{"formula": "HfPt₄Sb₄Ti₂", "sg": "No. 39", "xc": "OFR2", "remark": "doubtful: it includes the strain energy of another functional's geometry", "energy relative to the ordered I4̄2m structure [meV atom⁻¹]": -3.747}